Calculated properties

LaVMnB$_{6}$ in #44 by r2SCAN meta-GGA → magnetic moment per formula unit 2.64 μB
MnCo$_{3}$O$_{6}$ in #65 by PBE+U → net moment 0.00 μB/formula unit